DFT (r2SCAN) run on CoTi2 (110) [Fd-3m], terminated by Ti3Co2 over CoTi2 and, on the other side, terminated by CoTi2 over Ti finished: γ_avg = 2.26 J/m2, mean direction-averaged surface stress (tensile positive) = 1.9 N/m
DFT (r2SCAN) run on CaPt4Au [F-43m], (110) surface, ending in 2 Pt over CaPt2Au and, on the other side, ending in CaPt2Au over 2 Pt finished: γ_avg = 1.38 J/m2, mean direction-averaged surface stress (tensile positive) = 2.0 N/m
DFT (r2SCAN) run on Pt5AgSi [P4/mmm], (100) surface, ending in Pt3Si over Pt2Ag and, on the other side, ending in Pt2Ag over Pt3Si finished: γ_avg = 1.77 J/m2, mean direction-averaged surface stress (tensile positive) = 2.9 N/m
DFT (r2SCAN) run on PtY2 (100) [Pnma], terminated by Y over Pt and, on the other side, terminated by Y over Y finished: γ_avg = 1.23 J/m2, mean direction-averaged surface stress (tensile positive) = 2.0 N/m
DFT (r2SCAN) run on Bi2Pt2O7 [Fd-3m], (111) surface, ending in 3 O over O and, on the other side, ending in 3 O over BiPt3 finished: γ_avg = 1.12 J/m2, mean direction-averaged surface stress (tensile positive) = 3.4 N/m